DFT results

## Ba₂(BO₃)Br (space group P3̄m1), 600 K
r2SCAN results
cubic-to-harmonic force ratio in percent at classical thermal displacements: 21
four-phonon share of heat-carrying phonon scattering in per cent: 17
percentage of κ_lat carried by phonon coherences: 23

## K₄YNp₃O₁₂ (space group C2/m)
r2SCAN+U results
μ_0M_s: 0.075 T

## Pb₃CdS₂Se₂ (space group R3m), [112̄0] axis strained uniaxially by -1.5%
r2SCAN results
lowest optical phonon frequency at Γ (imaginary shown as negative): 35.74 cm-1

## Al₂BP₃ (space group P3m1), (0001) in-plane biaxial strain of -1.5%, no out-of-plane cell relaxation
r2SCAN results
E_strain: 5.998 meV per atom
avg. in-plane stress (+ = tension): -3.685 GPa

## GdBr₂Cl (space group C2/m)
r2SCAN+rVV10 results
E_exfol: 9.2 meV Å⁻²
exfoliation energy E_exf: 50 meV per atom
exfoliation energy relative to a lower-energy bulk stacking: 9.5 meV Å⁻²
ionization potential of the 2D sheet: 7.98 eV
monolayer EA: 4.22 eV

## Mg₇Cu₂Ga₂ (space group C2/m)
r2SCAN results
orbital-resolved DOS at E_F for Cu 3d (eV⁻¹ per Cu atom): 0.067
orbital-resolved DOS at E_F for Ga 4s (eV⁻¹ per Ga atom): 0.088
orbital-resolved DOS at E_F for Ga 4p (eV⁻¹ per Ga atom): 0.45

## YRh₂PtB (space group P4/mmm), in the unit cell of LaRh₂PtB
HSE06 results
calculated E_gap: 0.00 eV

## LaNiCu₂ (space group P1̄)
r2SCAN results
orbital-resolved DOS at E_F for La 5d (eV⁻¹ per La atom): 0.75
orbital-resolved DOS at E_F for La 4f (eV⁻¹ per La atom): 0.086
orbital-resolved DOS at E_F for Ni 3d (eV⁻¹ per Ni atom): 0.48
orbital-resolved DOS at E_F for Cu 3d (eV⁻¹ per Cu atom): 0.089

## Ta₁₄NbAl (space group Cmmm)
r2SCAN results
CIELAB lightness: 77
redness (a*): 6
b*: 8
CIELAB chroma: 10

## RbAu₂PS₄ (space group I222), in the unit cell of RbAu₂PSe₄
r2SCAN results
remark: without LO-TO splitting
highest optical phonon frequency at Γ: 493 cm-1

## BiZnO₃ (space group R3)
r2SCAN results
elastic stiffness C11: 213 GPa
elastic stiffness C12: 129 GPa
elastic stiffness C13: 82.9 GPa
elastic stiffness C33: 179 GPa
elastic stiffness C44: 32.1 GPa
elastic stiffness C14: 7.7 GPa

## ZnHgSSe (space group P3m1), -4.5% biaxial strain in the (10-10) plane
PBEsol results
E_strain: 29.77 meV per atom
avg. in-plane stress (+ = tension): -4.249 GPa

## Sr2GeSe4 (space group Ama2)
r2SCAN results
n_a: 2.349
index of refraction for b-polarized light: 2.313
n_c: 2.393

## Mn2Mo3O8 (space group P63mc)
r2SCAN+rVV10 results
formation enthalpy: -2.14 eV atom⁻¹

## Sr2AcPaN4 (space group P2/m)
r2SCAN shifted to the HSE06 gap results
calculated absorption threshold measured from the band-gap energy: 0.45 eV
photon energy at which the direct absorption coefficient reaches 10 μm⁻¹: 2.63 eV
coefficient of direct absorption for 589 nm light: 2.4 per μm
ideal solar cell efficiency for a 0.5 μm thick absorber with direct absorption only: 19.9 %

## Au₃Ag₄Ni₂In₃ (space group P3m1)
PBEsol results
density of states within about 0.4 eV of the Fermi energy: 0.503 states/eV per atom

## La2Pd3PtZn4 (space group P-4m2)
r2SCAN results
real permittivity ε′ at 633 nm: -5.2
Im(ε) at 633 nm: 12

## zinc-blende InP (space group F-43m), (110) surface, 18.7 Å film
PBEsol results
surface IP: 5.18 eV
measured: surface ionisation energy = 5.69 eV ((110) face, photothreshold)

## chalcopyrite copper indium sulfide (space group I4̄2d)
r2SCAN results
Δa/a (%) per 1% ΔV/V: 0.35
linear strain along c (%) per 1% increase in volume: 0.31

## Al₅P₃NSb (space group R3m)
PET-OMat-S (machine-learned potential) results
lowest optical phonon frequency at Γ (imaginary shown as negative): 49.49 cm-1

## zircon-type lutetium orthovanadate (space group I4₁/amd)
r2SCAN results
m_e*: 1.20 m0

## Rb₂MgGaSb₂ (space group Ibam)
r2SCAN+rVV10 results
bare intraband plasma frequency ħω_p: 2.34 eV
lowest bare plasma energy over all polarisations: 0.08 eV
energy of the lowest plasmon mode: 0.92 eV
onset of interband transitions: 1.32 eV
energy width of the transparent range above the plasmon: 0.40 eV
solar absorptance of an opaque sample: 64 %

## RbAg(SO4)2 (space group C2/m)
r2SCAN results
energy above hull (E_hull): 17 meV per atom
cohesive energy E_c: 4.00 eV atom⁻¹
ρ: 3.71 g/cm3

## Fr₂RbH₃ (space group I4/mmm)
SG4 results
m_e*: 0.42 m0